DFT results

Compound; Symmetry; Theory; Remark; Total magnetic moment per formula unit [μB]
ZrSi2O6; #15; DFT-r2SCAN; -; 0.00
Tl3TcO5; R-3; DFT-r2SCAN; -; 0.00
LiGaSe2; I-42d; DFT-r2SCAN; -; 0.00
RuZn; #221; DFT-r2SCAN; doubtful; 1.16